Calculated properties

Within PET-MAD-S 1.6 (machine-learned potential), Cs$_2$SI$_2$Br$_4$ (space group I4/mmm) is found to have a unit cell volume (Z = 2) of 665.9 Å³ and a volume per atom of 37.00 Å³.

Within r2SCAN, Fe3GaSn2 (space group P6/mmm) is found to have a unit cell volume (Z = 1) of 102.7 Å³.

CsMg3CdP3 (space group Pmm2) was studied in r2SCAN, where its unit cell volume equals 203.2 Å³ and its number of atoms in the cell equals 8.

In2Ga2AlP5 (space group R3m) was studied in SevenNet-l3i5 (machine-learned potential), where its unit cell volume (hexagonal axes, 30 atoms) equals 688.1 Å³ and its volume per atom equals 22.94 Å³.

In2GeTe4 (space group Cmc21) was studied in r2SCAN+rVV10, where its unit cell volume equals 970.5 Å³ and its number of formula units Z equals 4.

Within PBE, W$_6$Ta (space group Fmmm) is found to have a unit cell volume of 459.6 Å³ and a number of formula units Z of 4.

PdMo$_3$ (space group Pm$\bar{3}$n) was studied in SevenNet-0 (machine-learned potential), where its unit cell volume equals 125.6 Å³, its number of formula units Z equals 2 and its volume per atom equals 15.71 Å³.

Within r2SCAN, Al$_5$Fe$_2$Mn (space group I4/mmm) is found to have a unit cell volume of 215.5 Å³ and a number of atoms in the cell of 16.

Within r2SCAN, Ag$_3$Ni$_2$Ti$_3$ (space group P$\bar{6}$2m) is found to have a unit cell volume of 122.1 Å³ and a number of atoms in the cell of 8.

Within r2SCAN, Co$_3$RhTi$_4$ (space group P4/mmm) is found to have a unit cell volume (Z = 1) of 109.7 Å³.

Within PBEsol, BaPdPb3 (space group Fmm2) is found to have a unit cell volume of 582.4 Å³ and a number of formula units Z of 4.

CuLi$_3$O$_3$ (space group P4$_2$/mnm) was studied in r2SCAN, where its unit cell volume (Z = 4) equals 267.1 Å³.

Ga$_4$RuCo$_2$ (space group P4/mmm) was studied in r2SCAN, where its unit cell volume equals 95.06 Å³, its number of atoms in the cell equals 7 and its volume per atom equals 13.58 Å³.

CrCuRb$_2$I$_6$ (space group P$\bar{3}$m1) was studied in SevenNet-l3i5 (machine-learned potential), where its unit cell volume (10 atoms) equals 390.3 Å³.

PtNiPd$_2$Ge$_4$ (space group Pm) was studied in MACE-MPA-0 (machine-learned potential), where its unit cell volume equals 127.0 Å³ and its number of formula units Z equals 1.

Within r2SCAN, strontium zincate (space group Pnma) is found to have a unit cell volume (Z = 4) of 220.0 Å³.

Within HSEsol, RuMo$_2$ (space group I4/mmm) is found to have a unit cell volume (Z = 2) of 87.85 Å³ and a volume per atom of 14.64 Å³.

Within r2SCAN, GaLuSr$_2$Se$_5$ (space group Cmc2$_1$) is found to have a unit cell volume (36 atoms) of 963.7 Å³ and a volume per atom of 26.77 Å³.

AsS$_2$ (space group P2$_1$) was studied in PET-OMat-S+D3(BJ) (machine-learned potential), where its unit cell volume equals 509.4 Å³ and its number of atoms in the cell equals 24.

Within LDA, KSbS (space group P2$_1$/m) is found to have a unit cell volume of 194.7 Å³ and a number of atoms in the cell of 6.

Bi$_2$Sr$_4$O (space group I4mm) was studied in PBEsol, where its unit cell volume equals 431.5 Å³, its number of atoms in the cell equals 14 and its volume per atom equals 30.82 Å³.

Within PBEsol, CuLiBa$_2$ (space group P4/mmm) is found to have a unit cell volume (Z = 1) of 134.6 Å³ and a volume per atom of 33.65 Å³.

CuGeTe (space group Pmn2$_1$) was studied in WC, where its unit cell volume (6 atoms) equals 123.7 Å³.

Li$_5$HF$_4$ (space group R$\bar{3}$m) was studied in r2SCAN+rVV10, where its unit cell volume (hexagonal axes) equals 236.7 Å³ and its number of formula units Z equals 3.

GeSiC$_2$ (space group R3m) was studied in GFN1-xTB (tight binding), where its unit cell volume (hexagonal axes) equals 146.5 Å³ and its number of formula units Z equals 3.

Within PBE, lead monoselenide (space group P4/nmm) is found to have a unit cell volume (Z = 2) of 120.7 Å³.

Ti$_8$SiGeC$_4$S$_2$ (space group Imm2) was studied in r2SCAN, where its unit cell volume equals 410.5 Å³ and its number of formula units Z equals 2.

Within r2SCAN+U, Mn$_2$CaF$_{10}$ (space group C2) is found to have a unit cell volume of 374.4 Å³ and a number of atoms in the cell of 26.

In3AlAs4 (space group P3m1) was studied in AM05, where its unit cell volume equals 217.9 Å³ and its number of formula units Z equals 1.

SnSi3 (space group Fmm2) was studied in PBE, where its unit cell volume equals 405.1 Å³ and its number of formula units Z equals 4.

CaCu5 (space group P6/mmm) was studied in SevenNet-0 (machine-learned potential), where its unit cell volume (6 atoms) equals 91.04 Å³ and its volume per atom equals 15.17 Å³.

Within MACE-MPA-0 (machine-learned potential), Ti2Ni12Si7 (space group P-3) is found to have a unit cell volume (21 atoms) of 254.1 Å³.